compound & space group & theory & atomic volume [A^3/atom] \\
\hline
Ba$_3$Cr$_2$PuO$_9$ & P-3m1, No. 164 & r²SCAN+U & 13.5 \\
Sr2PtSe & R-3m & PBEsol & 28.9 \\